Computed values

Within HSE06+D3(BJ), monoclinic NbW₂S₃Se₃ in Cm is found to have a density of states within about 0.4 eV of the Fermi level of 0.242 states/eV per atom.
orthorhombic AgAuSn₈ in C222 was studied in vdW-DF3-opt2, where its density of states within about 0.4 eV of the Fermi level equals 0.437 states/eV per atom and its energy of mixing from AuSn4 and AgSn4 in the Ccce structure equals -0.382 meV/atom.
Within r2SCAN meta-GGA, a neutral vacant Pd site in monoclinic YPd₄Ga₈ in C2/m (simulation box of 26 atoms) is found to have a density of states within about 0.4 eV of the Fermi level of 0.311 states/eV per atom.
Within GGA-PBEsol, tetragonal CrPd₆In in P4/mmm is found to have a density of states within about 0.4 eV of the Fermi level of 0.911 states/eV per atom and a largest spin moment on one atom of 2.765 μB.
Within MS0, trigonal Hf₄Os₂Al₃In₃ in P3̄m1 (2:2 superlattice) is found to have a density of states within about 0.4 eV of the Fermi level of 0.620 states/eV per atom.
Within r2SCAN meta-GGA, Zn at the Al position in hexagonal Al₂C in P6₃/mmc (1 of 36 replaced) is found to have a density of states within about 0.4 eV of the Fermi level of 0.078 states/eV per atom.
monoclinic Ta₂PdS₆ in C2/m was studied in r²SCAN+D3(BJ)+SOC, where its density of states within about 0.4 eV of the Fermi level equals 0.098 states/eV per atom.
monoclinic Ir₃S₂Te₄ in C2/m was studied in DFT-LDA, where its density of states within about 0.4 eV of the Fermi level equals 0.231 states/eV per atom.
Within r²SCAN+SOC, Zn at the Ti position in Cr3Si-type Ti₃Pt (1 of 24 replaced) is found to have a density of states within about 0.4 eV of the Fermi level of 1.089 states/eV per atom.
orthorhombic FeNiB in Pnma was studied in r2SCAN meta-GGA, where its density of states within about 0.4 eV of the Fermi level equals 0.408 states/eV per atom, its spin polarisation near the Fermi level equals -47.62 % and its largest spin moment on one atom equals 2.704 μB.
Within GGA-PBEsol, tetragonal BaSrCo₄P₈ in P4/mmm (at a pressure of 12 GPa) is found to have a density of states within about 0.4 eV of the Fermi level of 0.525 states/eV per atom.
La6AsP3 in Cm was studied in r2SCAN meta-GGA, where its density of states within about 0.4 eV of the Fermi level equals 0.760 states/eV per atom, its highest zone-centre vibration of the computed cell equals 265.7 cm⁻¹ and its energy of mixing from La3P2 and La3As2 in the P-3m1 structure equals 1.801 meV/atom.
Within r²SCAN+SOC, trigonal Y₃PtGa₃Sn₂ in P31m is found to have a density of states within about 0.4 eV of the Fermi level of 0.443 states/eV per atom.
Within r2SCAN meta-GGA, orthorhombic BaMg₂Co in Cmcm is found to have a density of states within about 0.4 eV of the Fermi level of 0.566 states/eV per atom, a spin polarisation near the Fermi level of -7.68 % and a largest spin moment on one atom of 1.638 μB.
A neutral vacant Pt site in hexagonal Zr₂PtGa₃ in P6₃/mmc (simulation box of 36 atoms) was studied in optB88-vdW, where its density of states within about 0.4 eV of the Fermi level equals 0.786 states/eV per atom.
orthorhombic NbMo₁₁Al₄ in Amm2 was studied in mTASK, where its density of states within about 0.4 eV of the Fermi level equals 0.359 states/eV per atom.
Pd at the Pt position (5-fold site) in orthorhombic LaPt₂Ga in Pnma (1 of 16 replaced) was studied in DFT-LDA, where its density of states within about 0.4 eV of the Fermi level equals 0.519 states/eV per atom.
Within r²SCAN+SOC, NaCl-type MoN is found to have a density of states within about 0.4 eV of the Fermi level of 0.803 states/eV per atom.
MgV2Ga4 in I4/mmm was studied in HSE06 hybrid DFT, where its density of states within about 0.4 eV of the Fermi level equals 0.344 states/eV per atom.
Within r2SCAN meta-GGA, tetragonal ScRh₂NiC in P4/mmm is found to have a density of states within about 0.4 eV of the Fermi level of 0.587 states/eV per atom.
rhombohedral PuAl₃ in R3̄m was studied in vdW-DF-cx (remark: not the ground state), where its density of states within about 0.4 eV of the Fermi level equals 1.664 states/eV per atom, its spin polarisation near the Fermi level equals 72.56 % and its largest spin moment on one atom equals 5.000 μB.
Within BEEF-vdW, rhombohedral Ti₃NbC₂N₂ in R3m is found to have a density of states within about 0.4 eV of the Fermi level of 0.386 states/eV per atom.
Y2AlCo2Ir in C2/m was studied in GGA-PBEsol, where its density of states within about 0.4 eV of the Fermi level equals 1.051 states/eV per atom and its energy of mixing from Y2AlCo3 and Y2AlIr3 in the R-3m structure equals -23.86 meV/atom.
tetragonal Ti₄ZrV₃Ge₄ in I4̄2m was studied in HSE12s+SOC, where its density of states within about 0.4 eV of the Fermi level equals 0.553 states/eV per atom.
Within TM, CrSb2O6 in P42/mnm is found to have a density of states within about 0.4 eV of the Fermi level of 0.217 states/eV per atom, a spin polarisation near the Fermi level of -16.09 % and a largest spin moment on one atom of 2.724 μB.
Within r²SCAN-L, a neutral native Zr interstitial in hexagonal Zr₅Sb₃ in P6₃/mcm (simulation box of 32 atoms) is found to have a density of states within about 0.4 eV of the Fermi level of 0.740 states/eV per atom.
monoclinic CsPd₂F₅ in C2/m was studied in r2SCAN meta-GGA, where its density of states within about 0.4 eV of the Fermi level equals 0.495 states/eV per atom.
ZrTiGaC in Pm (2 + 2 superlattice) was studied in HSE06 hybrid DFT, where its density of states within about 0.4 eV of the Fermi level equals 0.297 states/eV per atom.
A neutral vacant In site (next to 3 Ca and 6 Mg) in trigonal CaMgIn in P31m (simulation box of 27 atoms) was studied in GGA-PBEsol, where its density of states within about 0.4 eV of the Fermi level equals 0.570 states/eV per atom.
tetragonal Zr₈LiPdAg₂ in I4/mmm (applied [100]–[001] shear of +4.5%) was studied in r2SCAN meta-GGA, where its density of states within about 0.4 eV of the Fermi level equals 0.676 states/eV per atom, its energy relative to the unstrained cell equals 7.693 meV/atom and its shear stress equals 2.670 GPa.
Within r²SCAN+D3(BJ), monoclinic InSb₂Se₄ in C2/m is found to have a density of states within about 0.4 eV of the Fermi level of 0.370 states/eV per atom.
Within SCAN+rVV10, monoclinic Ti₂Te in C2/m is found to have a density of states within about 0.4 eV of the Fermi level of 0.888 states/eV per atom.